Computed values

At the r2SCAN+rVV10 level, tetragonal Cs2 Ge15 Ni33 in P4/mmm, no. 123 shows a cell volume V of 654.5 Å³ and a number of formula units Z of 1.
At the vdW-DF3-opt2 level, RbLiWO4 in I-4 shows a cell volume V (14 atoms) of 256.8 Å³.
According to mBEEF, tetragonal Al4 Ni3 Rh1 in P4/mmm, no. 123 has a cell volume V (Z = 1) of 95.99 Å³.
According to r2SCAN, monoclinic Ag1 Ta8 in C2/m, no. 12 has a cell volume V (18 atoms) of 323.0 Å³ and a volume per atom of 17.94 Å³.
According to r2SCAN, trigonal O8 Rb3 Se2 Tl1 in P-3m1, no. 164 has a cell volume V of 271.6 Å³, a number of atoms in the cell of 14 and a volume per atom of 19.40 Å³.
At the mBEEF level, cubic Ba2 Ir1 O6 Pd1 in Fm-3m, no. 225 shows a cell volume V (Z = 4) of 547.1 Å³.
According to rVV10, monoclinic In1 S1 Se1 in Cm, no. 8 has a cell volume V of 304.1 Å³ and a number of formula units Z of 4.
At the PBEsol level, monoclinic Fe1 Si2 V1 in P21, no. 4 shows a cell volume V (8 atoms) of 94.54 Å³.
At the HSE06 level, rhombohedral Pd3 S2 Sn2 in R-3m, no. 166 shows a cell volume V (hexagonal axes) of 407.7 Å³, a number of atoms in the cell of 21 and a volume per atom of 19.41 Å³.
According to r2SCAN+rVV10, orthorhombic Ba1 Bi4 Cs1 Nb1 Sb4 Ti5 in Fmm2, no. 42 has a cell volume V (64 atoms) of 1678 Å³ and a volume per atom of 26.22 Å³.
According to r2SCAN, tetragonal Al1 B2 Ir5 Mg2 in P4/mbm, no. 127 has a cell volume V (20 atoms) of 257.2 Å³.
According to r2SCAN, rhombohedral Sc2 Y1 Zr1 in R-3m, no. 166 has a cell volume V (hexagonal axes) of 316.2 Å³, a number of formula units Z of 3 and a volume per atom of 26.35 Å³.
At the r2SCAN+rVV10 level, trigonal Mg3 S1 Se2 in P-3m1, no. 164 shows a cell volume V of 115.6 Å³ and a number of formula units Z of 1.
According to r2SCAN+rVV10, tetragonal Ga6 Ti1 V1 in P4/mmm, no. 123 has a cell volume V (Z = 1) of 118.0 Å³.
According to PBEsol, tetragonal Mg1 Ti1 Zn1 in P4/nmm, no. 129 has a cell volume V of 103.4 Å³ and a number of formula units Z of 2.
According to PBEsol, rhombohedral Al5 As1 P3 Sb1 in R3m, no. 160 has a cell volume V (hexagonal axes, 30 atoms) of 674.7 Å³.